1. Ga3Ir2RhZr3 (P-62m, no. 189): r²SCAN ΔHf -0.94 eV per atom
2. LaNi (Pnma, no. 62): r²SCAN D(EF) 0.76 per eV per atom
3. WTiS2Se2 (P3m1): rVV10 lowest q = 0 optical phonon frequency ν_opt (minus sign if imaginary) 22.42 1/cm
4. Ba2Au3In4Sn (P-4m2): r²SCAN D(EF) 0.49 per eV per atom
5. CdCs3H5 (I4/mcm, no. 140), p-type conduction: r2SCAN + SOC largest ratio of power factor to scattering time at 300 K 3.7 ×10¹⁰ W/(m K² s), largest ratio of power factor to scattering time at 600 K 9.9 ×10¹⁰ W/(m K² s), largest ratio of power factor to scattering time at 900 K 15 ×10¹⁰ W/(m K² s)
6. 2H-tungsten disulfide, O_S-Re_W associate: r²SCAN (remark: at or just beyond a band edge in HSE06) (0/1−) acceptor level above the valence band 1.24 eV
7. RhGeTe3 (R-3), Br on Te's site, in the growth that favours it most: r2SCAN+rVV10 with HSE06 band edges formation energy with the Fermi level at midgap 1.47 eV
8. monoclinic titanium monoxide: r2SCAN+U largest local moment 0.74 μB, magnetization 0.00 T